Calculated properties

orthorhombic BaBe2(BO3)2 [Fddd, #70]
functional: r2SCAN
electron effective mass: 0.52 m_e

monoclinic Sc6PdP2Se3 [C2/m, #12]
functional: r2SCAN
mean Bader charge (Sc): 1.65 e
mean Bader charge (Pd): -1.74 e
mean Bader charge (P): -1.91 e
mean Bader charge (Se): -1.44 e